[r2SCAN] AgCuGeF6 (P-31c): energy above the convex hull = 99 meV atom⁻¹, cohesive energy per atom = 3.75 eV per atom, electronic DOS g(EF) = 0.10 per eV per atom, Sommerfeld constant without mass enhancement = 2.07 mJ/(mol K²), density = 4.77 g/cm3
[r2SCAN] monoclinic Ce2Tc2Si2C (C2/m): energy above the convex hull = 0.0 meV atom⁻¹, cohesive energy per atom = 6.03 eV per atom, electronic DOS g(EF) = 0.77 per eV per atom, Sommerfeld constant without mass enhancement = 12.67 mJ/(mol K²), density = 7.02 g/cm3